NaLiZnS2 (P3m1) / r2SCAN+rVV10 / density 2.96 g/cm³ / energy above competing phases -13 meV/atom / cohesive energy 3.37 eV/atom [observed: NaLiZnS2 (P-3m1): density = 2.885 g/cm³ (calculated from X-ray cell)]
Mn3IrH (P63/mmc), double counting: fixed, kelvin: 600 / PBEsol+DMFT at 600 K with a fixed double counting, paramagnetic / paramagnet's gap by DMFT 0.0 eV / paramagnet's largest lasting local moment along one axis by DMFT 3.3 μB / largest instantaneous local moment along one axis by DMFT 3.52 μB
Ga2Te3 (Cc) / r2SCAN meta-GGA / formation energy -0.40 eV/atom [observed: Ga2Te3 (F-43m): formation enthalpy = -193 kJ/mol (298 K, calorimetry)]
vanadium dioxide(R) / HSE06 hybrid DFT / theoretical band gap 0.13 eV [observed: VO2 (monoclinic): band gap = 0.7 eV (semiconducting phase below 67 C)]
K2PdH2 (I4/mmm) / r2SCAN meta-GGA / magnetic moment 0.00 μB/atom
VSeBr (Pmmn, no. 59) / r2SCAN meta-GGA (remark: the magnetic order is undecided) / largest atomic moment 1.89 μB / magnetisation 0.31 T / size of the spin polarisation at Fermi level 100 % / lead of parallel spins over the best other order 3 meV per magnetic atom
LaBN2 (Cmc2_1, no. 36) / PBE0 / band gap by PBE0 3.90 eV
Zr5MnTl3 (P6_3/mcm, no. 193) / r2SCAN meta-GGA / largest atomic moment 4.19 μB / magnetisation 0.00 T / size of the spin polarisation at Fermi level 0.0 % / lead of parallel spins over the best other order -95 meV per magnetic atom
α-scandium, 4 GPa / DFT (PBEsol) / change in volume -6.102 %
ordered Li0.5Na0.5Cl0.5Br0.5 (R3m, no. 160), ε_biax = +1.5% in the (0001) plane / DFT (PBE) / static dielectric constant 16.4
GaSe (P2/m) / HSE06 hybrid DFT / theoretical band gap 1.93 eV [observed: GaSe (phase not stated): band gap = 2.03 eV]
silver nitrite (Imm2, no. 44), 2D sheet, 1 layer thick / PBE+D3(BJ) / cleavage energy 0.41 J/m2
CsCl-type ScMg / DFT-LDA / volume 21.7 Å³/atom
CsPt4P2 (Cmmm, no. 65) / r2SCAN, from the Fermi surface / mean plasma frequency 3.01 eV
CaBe3O4 (Ama2, no. 40) / r2SCAN meta-GGA / density 2.83 g/cm³ / cohesive energy 6.08 eV/atom
Na2SrSnS4 (I-42m, no. 121) / r2SCAN+rVV10 / theoretical band gap 2.92 eV [observed: Na2SrSnS4 (trigonal, R3c): band gap = 3.12 eV]